Calculated properties

formula; space group; case; measured; method; remark; result
Al6N2PAs3; P3m1; on the lattice of Ga6N2PAs3; -; r²SCAN; -; "mean distance to the nearest neighbour 2.183 Å; mean distance from the Al site to its first shell of neighbours 2.290 Å"
RbCa2PuCl8; P2/m; -; -; r2SCAN+rVV10 shifted to the HSE06 gap; -; "refractive index at long wavelengths 1.62; electronic permittivity 2.61; refractive index at 589 nm 1.63; birefringence at long wavelengths 0.027; birefringence at 589 nm 0.028; Abbe number 56"
CsLu5Se8; C2/m, No. 12; -; -; r2SCAN+rVV10; -; mean electron mass 0.48 electron masses
NaZnP; P4/nmm, No. 129; -; -; AFQMC on cohesion (against r2SCAN); -; correction by AFQMC to the cohesive energy -0.03 eV per atom
Mg2Pd9Au; P4/mmm, No. 123; -; -; r²SCAN; -; field gradient Vzz (Mg) -0.03 ×10²¹ V/m²
(HCl)2(Br2); P-1; -; -; r2SCAN+rVV10; -; energy of formation -0.4 eV per atom
TaPt4Be3; P4/mmm, No. 123; -; -; r²SCAN; -; volume 12 Å³ per atom
Gd4FeO4Se4; C2/m; -; -; r²SCAN; -; energy of formation -2.6 eV per atom
NiPt9Al2; P4/mmm, No. 123; -; -; r²SCAN; -; "magnetisation 0.13 T; spin polarisation at Fermi level -11 %"
GaNb3N4; Pm-3m; -; -; r²SCAN; -; bulk modulus 275 GPa
Ga3NAs2; P3m1; at 6 GPa; -; MS-PBEl; -; volume 18 Å³ per atom
TaMo3N4; P-3m1, No. 164; -; -; GGA-PBEsol; -; resistivity at 300 K 16 μΩ cm
Sr4OBr6; P63mc, No. 186; at a temperature of 300 K; -; r2SCAN+rVV10; -; "median free path (heat carriers) 14 nm; median speed (heat carriers) 1.7 km/s; median lifetime (heat carriers) 7.6 ps"
In2GaBr3; Immm, No. 71; -; -; r2SCAN+rVV10; -; "quadrupole coupling size (Ga) 6.29 MHz; highest NQR line (Ga) 3.17 MHz"
NH4Cl·NH3; Pca21; -; -; r2SCAN+rVV10; -; "energy above hull 10 meV/atom; cohesive energy 3.28 eV/atom; density 0.94 g/cm³"
AgPtCuAl5; P4mm, No. 99; -1.5% axial strain in the [001] direction; -; SevenNet-l3i5 (machine-learned potential); -; "energy relative to the unstrained cell 0.673 meV/atom; uniaxial stress, positive in tension -0.929 GPa"
ZnCrN2; Pna21, No. 33; -; -; r2SCAN + spin-orbit coupling; -; "orbital moments (spins along c, Cr) -0.023 μB; orbital moments (spins along b, Cr) -0.023 μB"
BaCa4Ag5; P4/mmm; -; -; r²SCAN; -; "elastic constant (C11) 52.9 GPa; elastic constant (C12) 27.7 GPa; elastic constant (C13) 27.9 GPa; elastic constant (C33) 57.2 GPa; elastic constant (C44) 18.0 GPa; elastic constant (C66) 16.6 GPa"
Ba4AgAuO6; Cmcm, No. 63; O_i; -; r2SCAN with HSE06 band edges; further charges may be stable; "unpaired electrons (charge 0) 0.00; unpaired electrons (charge -1) 1; unpaired electrons (charge -2) 0.00"
Pd7GaAs2; I4/mmm; -; -; r²SCAN; -; "mean Bader basin volume (Pd) 16.6 Å³; mean Bader basin volume (Ga) 12.3 Å³; mean Bader basin volume (As) 14.9 Å³"
barium metasilicate; P212121, No. 19; inner-shell 1s electrons of O atoms; -; HSE06; -; binding energy from the valence band top 527.14 eV
Ag4Ga3Al; C2/m, No. 12; -; -; r²SCAN; -; "width of hyperbolic range 0.00 eV; mean interband ε2 from 800 to 2500 nm 49"
C36H30Se6; P-1, No. 2; -; -; PBE0-1/3; -; computed band gap 2.9 eV
SmFeSi; P4/nmm, No. 129; -; -; r²SCAN; -; "interband ε2 (0.5 eV) 73; interband ε2 (0.75 eV) 36; interband ε2 (1 eV) 25; interband ε2 (1.25 eV) 22; interband ε2 (1.5 eV) 19; interband ε2 (2 eV) 14"
Cr4Pt15Cu; P4/mmm, No. 123; -; -; r²SCAN; -; "electrons per atom (filled shells, Cr 3d) 4.9; band centre from the Fermi level (filled shells, Cr 3d) -2.23 eV; electrons per atom (filled shells, Pt 5d) 9.0; band centre from the Fermi level (filled shells, Pt 5d) -3.62 eV; electrons per atom (filled shells, Cu 3d) 9.7; band centre from the Fermi level (filled shells, Cu 3d) -2.24 eV"
Cu2GaAlTe4; I-42m, No. 121; -; -; HSE06 + spin-orbit coupling; -; "undoped conductivity over relaxation time (a, 600 K) 0.00084 ×10¹⁸ per Ω m s; undoped conductivity over relaxation time (a, 900 K) 0.029 ×10¹⁸ per Ω m s; undoped conductivity over relaxation time (c, 600 K) 0.00070 ×10¹⁸ per Ω m s; undoped conductivity over relaxation time (c, 900 K) 0.023 ×10¹⁸ per Ω m s"
Ag3VSe2S2; Cmm2, No. 35; electrons as charge carriers; -; r2SCAN + spin-orbit coupling; "The undoped crystal's own electrons and holes change the coefficient by 10 μV/K or more up to 10¹⁸ per cm³ at 600 K and up to 10²⁰ at 900 K, and the second set's often at heavier doping and lower temperature too. Those values, of which some even have their sign reversed, hang on the gap, and on giving electrons and holes the same relaxation time. r2SCAN usually makes a gap too narrow. HSE06 gives these bands a gap of 1.57 eV; The electrons are so heavy that they may hop rather than move in bands, which the calculation assumes"; "highest power factor over relaxation time (300 K) 26 ×10¹⁰ W/(m K² s); highest power factor over relaxation time (600 K) 29 ×10¹⁰ W/(m K² s); highest power factor over relaxation time (900 K) 26 ×10¹⁰ W/(m K² s)"
Cu3Rh2Pt; P3m1; on the lattice of Ru3Rh2Pt; -; vdW-DF-C09; -; net moment 0.0 μB per atom
Fr2Hg2F7; C2/m, No. 12; -; -; r²SCAN; -; "states at the Fermi level per eV per atom of its element (Hg 5d) 0.53; states at the Fermi level per eV per atom of its element (F 2p) 0.29"
1T-SiTe2; P-3m1; -; SiTe2 (phase not stated): density = 4.39 g/cm³; vdW-DF3-opt2; -; "density 5.73 g/cm³; energy above competing phases 69 meV/atom; states at Fermi level 0.58 per eV per atom"
Ge(100) covered by ZnGa2O4(100); -; -; -; r2SCAN+rVV10; -; "shortest distance across 1.75 Å; interface dipole 1.06 eV"
SrZn2In2; I4/mmm, No. 139; -; -; r²SCAN; -; "field gradient Vzz (Sr) 2.58 ×10²¹ V/m²; field gradient's asymmetry (Sr) 0.00; quadrupole coupling size (Sr) 19.0 MHz; highest NQR line (Sr) 3.17 MHz; field gradient Vzz (Zn) -2.34 ×10²¹ V/m²; field gradient's asymmetry (Zn) 0.00"